tetragonal YCu<sub>4</sub>As<sub>2</sub> (space group #136); r2SCAN; absorption of a small sphere in water (400 to 700 nm) 13 μm²/μm³; absorption of a small sphere in water (700 to 1350 nm) 6.2 μm²/μm³
tetragonal SrIn<sub>3</sub>Al (space group #107); r2SCAN; absorption of a small sphere in water (400 to 700 nm) 9.5 μm²/μm³; absorption of a small sphere in water (700 to 1350 nm) 4.6 μm²/μm³